{"compound": "monoclinic CaTiP₂O₈", "space_group": "C2/m, #12", "system": "+3.6% biaxial strain in the (100) plane, other dimensions held", "method": "r2SCAN", "E_onset (α = 10 μm⁻¹) [eV]": 3.330, "optical reflectance for 589 nm light [%]": 10.79, "n(589 nm)": 1.978, "589 nm extinction coefficient": 0.000, "n(193 nm)": 1.742, "193 nm extinction coefficient": 0.373}
{"compound": "monoclinic BaAs₂O₆", "space_group": "C2/c, #15", "system": "fluorine incorporated on the oxygen sublattice, site 8f at 0.18 0.38 0.04", "method": "HSE06", "E(+/−) - E_VBM [eV]": 3.19, "E_CBM - E(+/−) [eV]": 1.81}
{"compound": "tetragonal PtAu₂In", "space_group": "P4/mmm, #123", "method": "HSE06", "remark": "doubtful: it includes the strain energy of another functional's geometry", "formation enthalpy [eV per atom]": -0.27}
{"compound": "cubic ZrCoRhGa", "space_group": "F4̄3m, #216", "method": "r2SCAN", "imaginary part of the interband dielectric function at 3 eV": 17, "imaginary part of the interband dielectric function at 5 eV": 13}
{"compound": "tetragonal Nb₄P₅", "space_group": "I4/m, #87", "method": "r2SCAN-L", "DOS within ~0.2 eV of EF [states/eV per atom]": 0.556}
{"compound": "triclinic Cs₂UCl₄F₂", "space_group": "P1̄, #2", "method": "r2SCAN+U", "average Bader charge of Cs [e]": 0.90, "average Bader charge of U [e]": 2.60, "average Bader charge of Cl [e]": -0.74, "average Bader charge of F [e]": -0.72}
{"compound": "monoclinic InGa₃O₆", "space_group": "Cm, #8", "system": "(201̄) slab", "method": "r2SCAN", "specific surface energy [J/m2]": 0.90}
{"compound": "monoclinic SiGe₃O₈", "space_group": "C2, #5", "method": "PET-OMAD-S (machine-learned potential)", "compression modulus [GPa]": 18}
{"compound": "orthorhombic Mg₅ZnN₄", "space_group": "Pmmn, #59", "system": "at 300 K", "method": "r2SCAN", "lattice heat conductivity [W/m·K]": 6.8, "lattice thermal conductivity κ_pure of isotopically pure material [W/m·K]": 6.9, "lattice thermal conductivity of a polycrystal with 100 nm grains [W/m·K]": 4.5, "lattice thermal diffusivity (D_lat) [mm²/s]": 2.6, "isochoric heat capacity per unit volume [MJ/(m³ K)]": 2.60, "heat-capacity-weighted mean anharmonic linewidth relative to frequency (%)": 2.4}
{"compound": "PuTaN3", "space_group": "Pnma", "method": "r2SCAN", "distance to the convex hull [meV/atom]": 0.0, "E_coh [eV per atom]": 6.55, "theoretical density [g cm⁻³]": 12.48, "SOC-corrected formation energy [eV per atom]": -1.457}
{"compound": "rhombohedral K₆SnBr₈", "space_group": "R3̄, #148", "method": "r2SCAN+rVV10", "remark": "without LO-TO splitting", "top zone-centre optical mode [cm⁻¹]": 140}
{"compound": "BaIr2B2", "space_group": "I4/mmm", "method": "r2SCAN", "imaginary part of the interband dielectric function at 3 eV": 8.6, "imaginary part of the interband dielectric function at 5 eV": 8.1}
{"compound": "rhombohedral Mg₄NiRh₃", "space_group": "R3̄m, #166", "method": "r2SCAN", "average interband contribution to Im(ε) in the 800–2500 nm range": 17}
{"compound": "tetragonal Ag₂InGaTe₄", "space_group": "I4̄, #82", "system": "temperature: 300", "method": "r2SCAN+rVV10", "LTC in the direction of easiest heat flow at 300 K from the phonon Boltzmann equation at the r2SCAN level [W/m·K]": 1.48, "Tr(κL)/3 of the isotopically pure material at 300 K (BTE, r2SCAN functional) [W/m·K]": 1.47, "Γ_4ph/Γ_total of heat-carrying phonons at 300 K (r2SCAN, BTE) [%]": 28.2, "Λ50 at 300 K (phonon BTE, r2SCAN) [nm]": 74.7, "lattice thermal conductivity along the a axis at 300 K from the Boltzmann transport equation with r2SCAN [W/m·K]": 1.48, "lattice thermal conductivity along the b axis at 300 K (BTE, r2SCAN) [W/m·K]": 1.48}
{"compound": "hexagonal Y₃PdAl₃Si₂", "space_group": "P6̄2m, #189", "method": "r2SCAN", "temperature coefficient of resistance (TCR) at 300 K [% per K]": 0.38, "77 K resistivity [micro-ohm cm]": 6.0, "8 nm wire resistivity at 300 K along the best of three axes [micro-ohm cm]": 63, "current-weighted electron mean free path at 300 K [nm]": 6.1, "Drude relaxation time at 300 K [fs]": 10, "κe (Wiedemann–Franz, 300 K) [W/m·K]": 15}
{"compound": "monoclinic TlInS", "space_group": "P2₁/m, #11", "method": "r2SCAN+rVV10", "imaginary part of the interband dielectric function at 0.5 eV": 3.6, "imaginary part of the interband dielectric function at 0.75 eV": 8.8, "imaginary part of the interband dielectric function at 1 eV": 10, "imaginary part of the interband dielectric function at 1.25 eV": 12, "imaginary part of the interband dielectric function at 1.5 eV": 15, "imaginary part of the interband dielectric function at 2 eV": 19}
{"compound": "rhombohedral Sc₂Al₃Ge", "space_group": "R3̄m, #166", "method": "MACE-MPA-0 (machine-learned potential)", "wavenumber of the lowest-lying optical phonon at the Brillouin zone centre (negative if imaginary) [cm⁻¹]": 118.8}
{"compound": "cubic In₂O₃(100)/cubic BP(100)", "method": "r2SCAN+rVV10 with HSE06 band edges", "valence band offset (In₂O₃ relative to BP) [eV]": -2.77, "conduction band offset (In₂O₃ relative to BP) [eV]": -2.12}
{"compound": "rhombohedral Ca₂YCu₂Al₇", "space_group": "R3̄m, #166", "method": "r2SCAN", "electric field gradient Vzz at Cu [×10²¹ V/m²]": -0.83, "(Vxx − Vyy)/Vzz at the Cu site": 0.00, "absolute value of the nuclear quadrupole coupling constant of copper [MHz]": 4.39, "highest nuclear quadrupole resonance frequency of copper [MHz]": 2.20}
{"compound": "C15H9ClO2", "space_group": "P-1", "method": "r2SCAN + spin-orbit coupling", "magnitude of the valence-band spin splitting [meV]": 0.00, "spin-splitting parameter α of the valence band [eV Å]": 0.00, "energy separation of the spin-split conduction bands [meV]": 0.00, "spin-splitting strength α in the conduction band [eV Å]": 0.00}
{"compound": "orthorhombic CaIn₂Bi₂", "space_group": "Cmcm, #63", "method": "r2SCAN+rVV10", "intraband plasma frequency [eV]": 4.97, "vF,rms [×10⁵ m/s]": 8.13, "ρλ [×10⁻¹⁶ Ω m²]": 17.7, "lowest plasma frequency ωp [eV]": 2.83, "ħω_p (max) [eV]": 5.77, "resistivity scaling figure of merit ρλ for the best axis [×10⁻¹⁶ Ω m²]": 13.5}
{"compound": "orthorhombic Fe₂Co", "space_group": "Cmcm, #63", "method": "r2SCAN", "theoretical density [g cm⁻³]": 8.22, "decomposition energy ΔEd (compound minus competing phases) [meV/atom]": 0, "E_coh [eV per atom]": 4.85, "DOS at the Fermi level [per eV per atom]": 0.35}
{"compound": "tetragonal Y₄TaN₅", "space_group": "I4, #79", "method": "r2SCAN", "bare conduction-electron plasma energy Ep [eV]": 4.66, "lowest unscreened intraband plasma energy over electric-field directions [eV]": 4.46, "lowest bulk plasmon energy [eV]": 2.01, "spectral width of the transmission window above the plasmon [eV]": 0.00, "plasmonic figure of merit −ε′/ε″ at 633 nm": 0.71, "solar absorptance of an opaque sample [%]": 46}
{"compound": "tetragonal Rb₂AgTeH", "space_group": "P4/mmm, #123", "method": "BLYP", "DOS within ~0.4 eV of EF [states/eV per atom]": 0.218}
{"compound": "rorisite (CaClF)", "space_group": "P4/nmm", "system": "(103) surface, ending in CaCl over F", "method": "r2SCAN", "shift of the outer Cl atoms toward the vacuum, relative to the slab midplane [Å]": 0.15, "shift of the outer Ca atoms toward the vacuum, relative to the slab midplane [Å]": -0.35}
{"compound": "triclinic C₂₁H₁₈O₇", "space_group": "P1, #1", "method": "r2SCAN+rVV10", "hole mass along the a-axis [m_e]": 4.6}
{"compound": "hexagonal La₃CuGeSe₇", "space_group": "P6₃, #173", "system": "at 600 K", "method": "r2SCAN+rVV10", "median heat-carrier MFP [nm]": 20, "median velocity of the phonons responsible for heat conduction [km/s]": 2.1, "median τ of heat-carrying phonons [ps]": 9.8}
{"compound": "Hg3SbAsS3", "space_group": "P21/c", "system": "121Sb Mössbauer spectrum", "method": "r2SCAN+rVV10", "isomeric shift of Sb referred to InSb [mm/s]": -4.76, "Sb quadrupole coupling constant [mm/s]": 10.09, "electric field gradient Vzz at Sb [×10²¹ V/m²]": -23.0, "(Vxx − Vyy)/Vzz at the Sb site": 0.21}
{"compound": "Rb2AsOF5", "space_group": "I4mm", "method": "r2SCAN shifted to the HSE06 gap", "refractive index n (λ → ∞)": 1.46, "ε∞": 2.12, "n(589 nm)": 1.47, "long-wavelength birefringence": 0.025, "double refraction for 589 nm light": 0.026, "Abbe number": 80}
{"compound": "TaNi4", "space_group": "I4/m", "method": "EAM (force field)", "compression modulus [GPa]": 208}
{"compound": "orthorhombic Ni₁₄IrSn", "space_group": "Amm2, #38", "method": "r2SCAN", "average Bader charge of Ni [e]": 0.00, "average Bader charge of Ir [e]": -0.76, "average Bader charge of Sn [e]": 0.73}
{"compound": "tetragonal CsTi₂OTe₂", "space_group": "P4/mmm, #123", "method": "r2SCAN+rVV10, with faces that a learned potential relaxed and DFT didn't", "E_form of a 5 nm particle from MLFF-relaxed slabs not re-relaxed in DFT [eV per atom]": -1.592}